First-principles data

## NaRuO₃ (Pnna)
r²SCAN results
volume of the unit cell (Z = 4): 233.8 Å³

## FeRu (P4/mmm)
GGA-PBE results
remark: doubtful
volume of the unit cell (2 atoms): 24.37 Å³

## Se₃O₄ (R-3)
r²SCAN results
volume of the unit cell (hexagonal axes): 2414 Å³
number of formula units Z: 18

## Rb₄AuHCl₂ (P2/m)
r2SCAN+rVV10 results
volume of the unit cell (Z = 1): 279.8 Å³

## HgZnSe₂ (R3m)
GGA-PBE results
volume of the unit cell (hexagonal axes): 330.1 Å³
number of formula units Z: 3

## CaCrMoO₆ (Cm)
r²SCAN results
volume of the unit cell: 263.0 Å³
number of atoms in the cell: 18

## ordered Ta₀.₅Nb₀.₅C (P-6m2)
PET-MAD-S 1.6 (machine-learned potential) results
volume of the unit cell (4 atoms): 52.35 Å³

## La₂Co₅B₄ (C2/m)
r²SCAN results
volume of the unit cell: 276.8 Å³
number of atoms in the cell: 22